Simulation summary

Compound, Space group, System, Theory, Result
ordered Hf0.5Zr0.5O2, Pc, "defect pair of an Al dopant on a Hf site and a Si dopant on a Hf site, ordered alloy", r²SCAN, transition level above valence band (0/-1) 0.35 eV
monoclinic KTl2Fe3O6, P2_1, -, r2SCAN+rVV10, volume 17.1 Å³ per atom